PW91 run on CuCo (P-6m2) finished: unit cell volume = 23.10 Å³, number of atoms in the cell = 2
r2SCAN+U run on V2MnO5 (Cc) finished: unit cell volume (32 atoms) = 336.0 Å³
DFT-PBEsol run on Nb2Sc5O12 (C2/m) finished: unit cell volume = 433.1 Å³, number of atoms in the cell = 38, volume per atom = 11.40 Å³
DFT-r2SCAN run on AlBe2AgS4 (R3m) finished: unit cell volume (hexagonal axes, 24 atoms) = 395.3 Å³, volume per atom = 16.47 Å³
Stillinger-Weber (force field) run on cubic cadmium telluride finished: unit cell volume = 271.9 Å³, number of formula units Z = 4, volume per atom = 33.98 Å³
SevenNet-0 (machine-learned potential) run on PdHfSi (Pnma) finished: unit cell volume (Z = 4) = 195.8 Å³, volume per atom = 16.32 Å³
r2SCAN+rVV10 run on Zn4NaSb3 (P63/mmc) finished: unit cell volume (16 atoms) = 390.6 Å³
DFT-PBE run on Al3RuCoNi (P4mm) finished: unit cell volume (6 atoms) = 75.19 Å³
r2SCAN+rVV10 run on AgCuSnTe3 (P21/m) finished: unit cell volume = 312.5 Å³, number of atoms in the cell = 12
DFT-r2SCAN run on Bi2Sb2Se3 (R-3m) finished: unit cell volume (hexagonal axes) = 654.8 Å³, number of formula units Z = 3, volume per atom = 31.18 Å³
DFT-r2SCAN run on IrLaCaGe2 (C2/m) finished: unit cell volume (Z = 4) = 469.4 Å³, volume per atom = 23.47 Å³
GFN1-xTB (tight binding) run on SnPb6Te7 (R-3m) finished: unit cell volume (hexagonal axes, Z = 3) = 1235 Å³